Computed values

[r2SCAN+rVV10] erbium monosilicide(111) [Cmcm, orthorhombic]: surface formation energy = 1.42 J m⁻²
[DFT (r2SCAN)] InAl2N3(310) [Cmc21, orthorhombic]: surface formation energy = 2.05 J m⁻²
[DFT (r2SCAN)] BiZr2O2 [I4/mmm], (101) surface, ending in Zr over O: surface formation energy = 1.29 J m⁻²
[r2SCAN+D4] dimorphite (As4S3) [Pnma], (120) surface: surface formation energy = 0.15 J m⁻²
[DFT (r2SCAN)] Sr16Bi8Sc6InRhO48(100) [P-1, triclinic] (remark: may be polar): surface formation energy = 1.23 J m⁻²
[DFT (r2SCAN)] VRh(111) [Cmmm, orthorhombic]: surface formation energy = 2.76 J m⁻²
[DFT-PBEsol] FePt2Zn(110) [P4/mmm, tetragonal], film thickness 7.8 Å: surface formation energy = 2.21 J m⁻²
[DFT (r2SCAN)] GdBiFe2O6 [Pmc21], (100) surface (remark: may be polar): surface formation energy = 1.07 J m⁻²
[DFT (LDA)] Zr2Ir(101) [I4/mcm, tetragonal], film thickness 10.6 Å (remark: doubtful: it includes the strain energy of another functional's geometry): surface formation energy = 2.05 J m⁻²
[DFT (r2SCAN)] BaSr3Cu12O16(012) [Immm, orthorhombic]: surface formation energy = 0.89 J m⁻²
[r2SCAN+rVV10] Cu3GeTe4(102) [I-42m, tetragonal]: surface formation energy = 0.60 J m⁻²
[DFT (r2SCAN)] Cu2Sb-type manganese aluminum germanide(100) [P4/nmm, tetragonal]: surface formation energy = 1.30 J m⁻²
[PET-OMAD-S (machine-learned potential)] Ir2In5(001) [C2/c, monoclinic], film thickness 11.4 Å: surface formation energy = 1.20 J m⁻²
[DFT (r2SCAN)] Hf3Pt3CuInSn2(100) [Imm2, orthorhombic]: surface formation energy = 1.76 J m⁻²
[DFT (r2SCAN)] HfTaAlC [P63mc], (10-11) surface: surface formation energy = 2.33 J m⁻²
[DFT (r2SCAN)] Pt27Cu5(100) [Cmmm, orthorhombic]: surface formation energy = 2.06 J m⁻²
[DFT (r2SCAN)] W4ReB2P(112) [I4/mcm, tetragonal]: surface formation energy = 2.35 J m⁻²
[DFT (r2SCAN)] LiBe2BO4(120) [Pmn21, orthorhombic]: surface formation energy = 1.22 J m⁻²
[HISS] Ba3CaMg(010) [Cmcm, orthorhombic], film thickness 12.1 Å (remark: doubtful: it includes the strain energy of another functional's geometry): surface formation energy = 0.27 J m⁻²
[r2SCAN+rVV10] NiVTe2(010) [Pmna, orthorhombic]: surface formation energy = 0.19 J m⁻²
[DFT (r2SCAN)] ZnGa2GeP4(104) [I-42m, tetragonal]: surface formation energy = 0.94 J m⁻²
[DFT (r2SCAN)] Ba2Ca3Mg2(010) [Cmmm, orthorhombic], top layer Ba, then Mg: surface formation energy = 0.24 J m⁻²
[DFT (r2SCAN)] Mo2MnB2 [P4/mbm], (110) surface: surface formation energy = 3.37 J m⁻²
[DFT (r2SCAN)] face-centered cubic elemental rhodium(331): surface formation energy = 2.60 J m⁻²
[r2SCAN+rVV10] Pt4Au5(411) [I4/mmm, tetragonal]: surface formation energy = 1.72 J m⁻²
[DFT (r2SCAN)] La3LuSe6(100) [Pnnm, orthorhombic] (remark: may be polar): surface formation energy = 0.71 J m⁻²
[DFT (r2SCAN)] Li2PtIn(110) [F-43m, cubic], top layer Li2PtIn, then Li2PtIn: surface formation energy = 0.93 J m⁻²
[r2SCAN+rVV10] NiPd3Te4Se4(0001) [P3m1, trigonal], spin-paired calculation: surface formation energy = 0.37 J m⁻²
[DFT (r2SCAN)] TiTc(310) [Pm-3m, cubic]: surface formation energy = 2.82 J m⁻²
[DFT (LDA)] KNa2P(100) [Pmmn, orthorhombic], film thickness 19.6 Å (remark: doubtful: it includes the strain energy of another functional's geometry): surface formation energy = 0.50 J m⁻²
[HSE12s] Sc2RhGa3 [P63/mmc], (10-10) surface, 13.6 Å film (remark: doubtful: it includes the strain energy of another functional's geometry): surface formation energy = 1.37 J m⁻²
[DFT (r2SCAN)] TaWCN(102) [Pmm2, orthorhombic]: surface formation energy = 3.54 J m⁻²